First-principles data

Na4U3S8 in R-3m / r²SCAN+rVV10 / m* of holes parallel to the (001) plane 14 m_0
P63/mmc Ru(0001) on Fm-3m RbCl(100) / r²SCAN+rVV10 with HSE06 band edges (remark: this method failed a lab check: a barrier's change between two metals on one substrate) / electron Schottky barrier 2.07 eV / hole Schottky barrier 4.22 eV
CaVTeO6 in P-31c / r2SCAN meta-GGA / phonon free energy at 50 K 72 meV/atom / phonon free energy at 100 K 70 meV/atom / phonon free energy at 200 K 62 meV/atom / phonon free energy at 298 K 47 meV/atom / phonon free energy at 600 K -35 meV/atom / phonon free energy at 1000 K -197 meV/atom
YTaSn in P4/nmm / r2SCAN meta-GGA / mean imaginary dielectric constant ε₂ due to interband transitions at wavelengths of 800 to 2500 nm 18